Simulation summary

| formula | space group | theory | result |
|---|---|---|---|
| C28H20N4O10 | P-1 | r2SCAN+rVV10 | electron m* at 2° relative to the c axis 4.8 m₀ |
| MnPdZn2 | Fm-3m, no. 225 | DFT-r2SCAN | net magnetization 0.81 T; spin polarization at the Fermi level -2 % |